Calculated properties

r2SCAN + spin-orbit coupling predicts that CdBeGe$_{2}$P$_{4}$ (I$\bar{4}$, tetragonal) has a undoped Seebeck coefficient (a, 600 K) of -153 μV/K, a undoped Seebeck coefficient (a, 900 K) of -77 μV/K and a undoped Seebeck coefficient (c, 900 K) of 84 μV/K. r2SCAN + spin-orbit coupling predicts that TiK2S3 (C2/c) has a undoped Seebeck coefficient (900 K) of 128 μV/K. HSE06 + spin-orbit coupling predicts that Ge2TeS2 (Cc) has a undoped Seebeck coefficient (best conducting, 900 K) of -109 μV/K, a undoped Seebeck coefficient (second, 900 K) of 356 μV/K and a undoped Seebeck coefficient (third, 900 K) of -271 μV/K. HSE06 + spin-orbit coupling gives Y$_{4}$N$_{2}$Te$_{2}$S (C2/m, monoclinic) a undoped Seebeck coefficient (900 K) of 121 μV/K.